## BaSrAl4S4Se4 (C222)
HSE12s results
unit-cell volume (28 atoms): 740.9 Å³
volume per atom: 26.46 Å³

## PbZrO3 (lead zirconate) (Amm2)
PBE results
unit-cell volume (Z = 2): 151.2 Å³

## Ca4PBiBr2 (P2/m)
LDA results
unit-cell volume: 221.2 Å³
number of formula units Z: 1

## Ba2VFeO5 (barium vanadium iron oxide) (Cc)
PBE+U results
unit-cell volume (Z = 4): 545.4 Å³

## In2GaAlN4 (indium gallium aluminum nitride) (Pm)
PBE results
unit-cell volume: 107.5 Å³
number of formula units Z: 1
volume per atom: 13.43 Å³

## MgSnSe2 (magnesium tin selenide) (P4/nmm)
SOGGA results
unit-cell volume: 372.7 Å³
number of atoms in the cell: 16
volume per atom: 23.29 Å³

## Ca2NbN3 (C2/c)
PET-MAD-S 1.6 (machine-learned potential) results
unit-cell volume (Z = 4): 369.9 Å³

## BaIF (barium fluoroiodide) (Pnma)
r2SCAN results
unit-cell volume (12 atoms): 386.9 Å³

## chalcopyrite cadmium germanium arsenide
PBE results
unit-cell volume: 420.5 Å³
number of atoms in the cell: 16
volume per atom: 26.28 Å³

## BaSeS3 (P21/m)
r²SCAN+rVV10 results
unit-cell volume (Z = 2): 267.0 Å³

## In3BAl2Sb6 (Pmm2)
N12 results
unit-cell volume (12 atoms): 352.9 Å³
volume per atom: 29.41 Å³

## VS (vanadium monosulfide) (P-6m2)
MACE-MPA-0 (machine-learned potential) results
unit-cell volume: 25.97 Å³
number of formula units Z: 1
volume per atom: 12.99 Å³

## Lu6Ge4O17 (P2/c)
HSE06 results
unit-cell volume: 739.3 Å³
number of formula units Z: 2

## MoGaGe (Fdd2)
r2SCAN results
unit-cell volume (Z = 8): 361.2 Å³
volume per atom: 15.05 Å³

## IrAgZn4Si2 (iridium silver zinc silicide) (P-6m2)
mBEEF results
unit-cell volume: 121.5 Å³
number of atoms in the cell: 8
volume per atom: 15.19 Å³

## LuTiGe4 (Amm2)
r2SCAN results
unit-cell volume (Z = 2): 215.7 Å³

## MgZrMo3O12 (Pna21)
r2SCAN results
unit-cell volume: 1217 Å³
number of formula units Z: 4

## Ru9Ni intermetallic (P-6m2)
r2SCAN results
unit-cell volume: 133.1 Å³
number of atoms in the cell: 10

## LaB6 (lanthanum hexaboride) (Pm-3m)
rVV10 results
unit-cell volume: 72.17 Å³
number of formula units Z: 1

## L12 TiIr3 (Pm-3m)
LDA results
unit-cell volume (Z = 1): 55.77 Å³

## RbZnP (rubidium zinc phosphide) (P-6m2)
PBEsol results
unit-cell volume: 76.46 Å³
number of atoms in the cell: 3

## LiGaAs2O7 (C2)
PET-OMat-S (machine-learned potential) results
unit-cell volume (22 atoms): 260.9 Å³

## ilmenite-type NiMnO3
r²SCAN+rVV10 results
unit-cell volume (hexagonal axes, Z = 6): 276.3 Å³
volume per atom: 9.210 Å³

## Tl2InBi3 intermetallic (P-3m1)
PBEsol results
unit-cell volume: 176.3 Å³
number of formula units Z: 1